[DFT (PBEsol)] monoclinic SnSi3Ge3C (space group Cm): volume of the conventional unit cell (16 atoms) = 313.5 Å³, volume per atom = 19.59 Å³